When SiSn [Pmma] is calculated with TPSS, the unit cell volume is 109.6 Å³, the number of atoms in the cell is 4 and the volume per atom is 27.40 Å³.
We ran DFT-PBEsol on Ta4AuSiC2 [P-6m2] and found that its cell volume is 112.3 Å³ and its number of formula units Z is 1.
We ran PET-OMat-S (machine-learned potential) on Mg4SiGe3P2As6 [P1] and found that its unit-cell volume is 390.6 Å³, its number of formula units Z is 1 and its volume per atom is 24.41 Å³.
When NaCa [P4/mmm] is calculated with DFT (r2SCAN), the cell volume (Z = 1) is 80.40 Å³.
We ran r²SCAN+rVV10 on B32O27S14 [P1] and found that its cell volume V (Z = 1) is 835.8 Å³.
We ran r²SCAN+rVV10 on AlB2-type TbB2 and found that its volume of the unit cell is 36.63 Å³, its number of atoms in the cell is 3 and its volume per atom is 12.21 Å³.
When In2Te2S [Imm2] is calculated with HSEsol, the conventional cell volume (Z = 2) is 324.0 Å³.
When Heusler LiPd2Ge is calculated with DFT-PBEsol, the conventional cell volume (16 atoms) is 214.9 Å³.
When Sc2GaAl2N5 [R-3m] is calculated with DFT-PBEsol, the cell volume V (hexagonal axes) is 290.1 Å³, the number of atoms in the cell is 30 and the volume per atom is 9.669 Å³.
We ran PET-OMat-S (machine-learned potential) on ZrNiCuZn [F-43m] and found that its cell volume is 233.5 Å³ and its number of formula units Z is 4.
We ran hybrid DFT (HSE06) on In2CF2 [P-3m1] and found that its unit-cell volume is 65.80 Å³ and its number of formula units Z is 1.
We ran DFT (r2SCAN) on V5Cr6Al [Immm] and found that its volume of the unit cell (Z = 2) is 317.0 Å³ and its volume per atom is 13.21 Å³.
When Cs3RbCu2P2 [Pm] is calculated with SevenNet-l3i5 (machine-learned potential) (remark: doubtful: it relaxed to a cell whose proportions differ from the given one's by over 8%), the cell volume is 260.2 Å³ and the number of formula units Z is 1.
We ran EAM (force field) on FeCo2 [P-6m2] and found that its unit cell volume is 67.26 Å³ and its number of atoms in the cell is 6.
We ran DFT (r2SCAN) on Rb2HfF6 [C2/m] and found that its unit cell volume is 351.0 Å³ and its number of formula units Z is 2.
When RbKMn2Ga4(PO4)6·4H2O [C2] is calculated with r²SCAN+U, the conventional cell volume is 1165 Å³ and the number of formula units Z is 2.
When NbIr2Co [Cmcm] is calculated with DFT-PBEsol, the unit cell volume (Z = 4) is 219.1 Å³.
When S [I4/mmm] is calculated with rVV10, the unit cell volume (4 atoms) is 91.38 Å³.
When cubic BaF2 [Fm-3m] is calculated with PET-OMAD-S (machine-learned potential), the unit cell volume (12 atoms) is 233.4 Å³ and the volume per atom is 19.45 Å³.
When Ca3Zn2As2H4 [I4/mmm] is calculated with DFT (r2SCAN), the volume of the conventional unit cell (22 atoms) is 350.7 Å³.
We ran MS2 on gamma′-Ni3Al [Pm-3m] and found that its volume of the conventional unit cell (Z = 1) is 43.60 Å³.
We ran DFT (r2SCAN) on BaSrTi2O6 [Amm2] and found that its cell volume V (20 atoms) is 249.2 Å³ and its volume per atom is 12.46 Å³.
When CaSb2Br2 [P-3m1] is calculated with vdW-DF3-opt2, the conventional cell volume is 169.5 Å³ and the number of formula units Z is 1.
When ZrTiN [Cmmm] is calculated with DFT (r2SCAN), the volume of the conventional unit cell (Z = 4) is 170.2 Å³ and the volume per atom is 14.18 Å³.
We ran DFT (r2SCAN) on Ta3In [P4/mmm] and found that its unit cell volume (4 atoms) is 74.84 Å³.
We ran DFT (r2SCAN) on Na2Am(CO3)(PO4) [P21/m] and found that its unit cell volume (24 atoms) is 338.2 Å³ and its volume per atom is 14.09 Å³.
We ran DFT (r2SCAN) on Co2HfAl [Fm-3m] and found that its unit-cell volume is 218.6 Å³ and its number of formula units Z is 4.
When KAlSi [F-43m] is calculated with PET-OMat-S (machine-learned potential), the volume of the conventional unit cell (12 atoms) is 309.4 Å³ and the volume per atom is 25.78 Å³.
When TiTa2Al2 [P4/mbm] is calculated with DFT-PBEsol, the unit-cell volume (10 atoms) is 165.4 Å³.
We ran r²SCAN+rVV10 on NaLi3S2 [P4/nmm] and found that its cell volume is 388.8 Å³, its number of formula units Z is 4 and its volume per atom is 16.20 Å³.
We ran DFT (r2SCAN) on Y5GaSi2 [I4/mcm] and found that its cell volume is 796.8 Å³ and its number of atoms in the cell is 32.
When SrAg3Cd2 [P6/mmm] is calculated with DFT (r2SCAN), the cell volume is 137.1 Å³ and the number of formula units Z is 1.